BaClF5 (I4/mcm) by the RPA on formation and cohesion (on r2SCAN's orbitals) → formation energy E_f at the RPA level -1.97 eV atom⁻¹, cohesive energy E_coh from ACFDT-RPA 2.91 eV atom⁻¹
antiperovskite Sc3InN (Pm-3m) by the RPA on formation and cohesion (on r2SCAN's orbitals) (remark: from fcc In) → formation energy E_f at the RPA level -1.157 eV atom⁻¹
CoAsS (cobalt arsenic sulfide) (Pmn21) by the RPA on formation and cohesion (on r2SCAN's orbitals) (remark: from ferromagnetic hcp Co and grey As) → formation energy E_f at the RPA level -0.50 eV atom⁻¹
VP2 (vanadium diphosphide) (C2/m) by the RPA on formation and cohesion (on r2SCAN's orbitals) → formation energy E_f at the RPA level -0.63 eV atom⁻¹
Ni4GaAl2 (I4/mmm) by the RPA on formation and cohesion (on r2SCAN's orbitals) → formation energy E_f at the RPA level -0.47 eV atom⁻¹, cohesive energy E_coh from ACFDT-RPA 4.21 eV atom⁻¹
HfTaC2 (R-3m) by the RPA on formation and cohesion (on r2SCAN's orbitals) → formation energy E_f at the RPA level -0.94 eV atom⁻¹, cohesive energy E_coh from ACFDT-RPA 8.10 eV atom⁻¹